Calculated properties

hybrid DFT (HSE06) gives AgAlP<sub>2</sub>Se<sub>6</sub> (space group P-31c) a volume per atom of 26.5 Å3/atom.
DFT (r2SCAN) predicts that Ti<sub>2</sub>VCu (space group P4/mmm) has a K<sub>0</sub> of 127 GPa.
r²SCAN + SOC predicts that SmRh<sub>3</sub>C (space group Pm-3m) (remark: The undoped crystal's own electrons and holes change the coefficient by 10 μV/K or more up to 10²⁰ per cm³ at 300 K, up to 10²¹ at 600 K and up to 10²¹ at 900 K, and the second set's often at heavier doping and lower temperature too. Those values, of which some even have their sign reversed, hang on the overlap, and on giving electrons and holes the same relaxation time. r2SCAN can close a real gap. In the DFT code and without spin-orbit coupling, HSE06 gives these bands no gap) has a thermopower S (undoped, T = 300 K) of -8 μV/K, a thermopower S (undoped, T = 600 K) of -12 μV/K and a thermopower S (undoped, T = 900 K) of -12 μV/K.
r²SCAN + SOC predicts that Li<sub>2</sub>PdTeO<sub>6</sub> (space group R3) has a valence-band spin splitting of 40 meV and a conduction-band spin splitting of 17 meV.
HSE06 + SOC predicts that Na<sub>2</sub>Se<sub>2</sub> (space group P6<sub>3</sub>/mmc) has a thermopower S (undoped, T = 900 K) of -400 μV/K.
r²SCAN+rVV10 predicts that Ca<sub>12</sub>As<sub>5</sub>N<sub>2</sub> (space group C2/m) has an avg. Bader charge (Ca) of 1.31 e, an avg. Bader charge (As) of -2.29 e and an avg. Bader charge (N) of -2.11 e.
DFT (PBEsol) gives Cd<sub>5</sub>SSe<sub>3</sub>Te (space group R3m) (remark: without LO-TO splitting) a highest phonon wavenumber at q = 0 (without LO–TO splitting) of 273 1/cm.
r²SCAN+rVV10 predicts that NbOIBr<sub>2</sub> (space group C2) has an elastic tensor component C<sub>46</sub> of 1.1 GPa.
HSE06 + SOC predicts that electrons in BaMg(SeO<sub>4</sub>)<sub>2</sub> (space group R-3) has a max. power factor/τ (T = 300 K) of 3.0 ×10¹⁰ W/(m K² s), a max. power factor/τ (T = 600 K) of 8.1 ×10¹⁰ W/(m K² s) and a max. power factor/τ (T = 900 K) of 14 ×10¹⁰ W/(m K² s).
r²SCAN+rVV10 gives C<sub>11</sub>H<sub>10</sub>CrO<sub>3</sub> (space group P2<sub>1</sub>/m) a number of 3d electrons per chromium atom in filled states of 5.2, an occupied Cr 3d band centre relative to the VBM of -1.36 eV, a number of 1s electrons per hydrogen atom in filled states of 0.7, an occupied H 1s band centre relative to the VBM of -5.77 eV, a number of 2p electrons per carbon atom in filled states of 2.7 and an occupied C 2p band centre relative to the VBM of -5.42 eV.
hybrid DFT (HSE06) gives Sn<sub>3</sub>Ge<sub>5</sub> (space group P-43m) a lowest Γ-point phonon frequency excluding acoustic modes (imaginary reported as negative) of 59.82 1/cm.
DFT (PBEsol) gives Ta<sub>Cr</sub> in KLiCrO<sub>4</sub> (space group I-4) (1-in-4 replacement) a net spin magnetic moment per cell of 1 Bohr magnetons.
r²SCAN shifted to the HSE06 gap predicts that Li<sub>2</sub>NpPuN<sub>4</sub> (space group I-4m2) has a computed E<sub>onset</sub> − E<sub>g</sub> of 0.17 eV, a direct-transition absorption onset at α = 10 × 10⁴ cm⁻¹ of 1.71 eV, a direct optical absorption coefficient α at λ = 589 nm of 22 per μm and an ideal solar cell efficiency for a 0.5 μm thick absorber with direct absorption only of 28.1 %.
r²SCAN+rVV10 predicts that a-Nb<sub>2</sub>O<sub>5</sub>–SiO<sub>2</sub> (40.8 mol% Nb<sub>2</sub>O<sub>5</sub>, 59.2 mol% SiO<sub>2</sub>) (remark: a learned potential made the glass; the cells have voids; this method failed its lab check; its conductivities tend to be low) has a κ<sub>AF</sub> at 100 K of 0.371 W m-1 K-1, a κ<sub>AF</sub> at 150 K of 0.495 W m-1 K-1, a κ<sub>AF</sub> at 200 K of 0.581 W m-1 K-1, a κ<sub>AF</sub> at 250 K of 0.645 W m-1 K-1, a κ<sub>AF</sub> at 400 K of 0.760 W m-1 K-1 and a κ<sub>AF</sub> at 500 K of 0.801 W m-1 K-1.
DFT (PBEsol) predicts that Cu<sub>2</sub>InGaSe<sub>2</sub>Te<sub>2</sub> (space group C2) (+3% (001) biaxial strain, out-of-plane dimension fixed) has an E<sub>strained</sub> − E<sub>unstrained</sub> of 17.94 meV atom⁻¹ and a direction-averaged in-plane stress σ<sub>ip</sub> (positive for tension) of 3.528 GPa.
HSE06 + SOC predicts that holes in Mg<sub>5</sub>Te<sub>4</sub>S (space group I-4m2) has a Seebeck coefficient (1e+18 cm⁻³ doping, 300 K) of 470 μV/K, a Seebeck coefficient (1e+19 cm⁻³ doping, 300 K) of 280 μV/K, a Seebeck coefficient (1e+20 cm⁻³ doping, 300 K) of 137 μV/K and a Seebeck coefficient (1e+21 cm⁻³ doping, 300 K) of 54 μV/K.
HSE12 predicts that Ti<sub>4</sub>In (space group Immm) has a computed energy gap of 0.00 eV.
MACE-MPA-0 (machine-learned potential) gives MgHfGa<sub>6</sub> (space group P4/mmm) a K<sub>0</sub> of 76 GPa.
Boltzmann equation in r²SCAN gives CuSi2N3 (space group Imm2) (temperature: 300) an avg. lattice thermal conductivity (LTC) at 300 K with the r2SCAN meta-GGA of 23.0 W m-1 K-1, a ⟨Γ/ω⟩ (phonon BTE, r2SCAN, 300 K) of 1.63 % and a proportion of κ<sub>L</sub> due to wave-like phonon tunnelling at 300 K (Boltzmann equation, r2SCAN) of 0.76 %.
DFT (r2SCAN) predicts that CaHfN<sub>2</sub> (space group R-3m) has a Fröhlich α (electrons) of 0.883, an electron-polaron binding energy E<sub>b</sub> of 63 meV, an effective mass of the electron polaron of 0.36 mₑ, a hole Fröhlich coupling constant of 1.05, an E<sub>b</sub> (hole polaron) of 75 meV and a hole polaron effective mass of 0.61 mₑ.
DFT (r2SCAN) predicts that WFe<sub>5</sub>Ir<sub>6</sub> (space group Immm) has a ħω_p of 2.63 eV, a v<sub>F</sub>,rms of 2.43 ×10⁵ m/s, a product of electrical resistivity ρ and carrier mean free path λ of 19.0 ×10⁻¹⁶ Ω m², a minimum plasma frequency of 2.18 eV, a highest plasma frequency ω<sub>p</sub> in any direction of 2.90 eV and a resistivity–mean free path product along the best axis of 15.8 ×10⁻¹⁶ Ω m².
r²SCAN+rVV10 gives the Fm-3m Li<sub>2</sub>Te(111)/P4<sub>1</sub>2<sub>1</sub>2 TeO<sub>2</sub>(110) interface, lattice match 2 a W<sub>sep</sub> of 0.481 J/m², a shortest interatomic distance across the interface of 1.84 Å and an interfacial dipole energy of -0.182 eV.
r²SCAN with HSE06 band edges gives O vacancy in La3InO6 (space group Cmc21) (site 8b at 0.16 0.01 0.27) (remark: further charges may be stable) a luminescence band width at 300 K for capture of a hole by the defect with charge +1 of 0.54 eV.
r²SCAN + SOC gives electrons in TlMo<sub>3</sub>Te<sub>3</sub> (space group P6<sub>3</sub>/m) (remark: The undoped crystal's own electrons and holes change the coefficient by 10 μV/K or more up to 10²⁰ per cm³ at 300 K, up to 10²¹ at 600 K and up to 10²¹ at 900 K, and the second set's often at heavier doping and lower temperature too. Those values, of which some even have their sign reversed, hang on the overlap, and on giving electrons and holes the same relaxation time. r2SCAN can close a real gap. HSE06 gives these bands no gap) a max. power factor/τ (T = 300 K) of 2.4 ×10¹⁰ W/(m K² s), a max. power factor/τ (T = 600 K) of 1.6 ×10¹⁰ W/(m K² s) and a max. power factor/τ (T = 900 K) of 2.3 ×10¹⁰ W/(m K² s).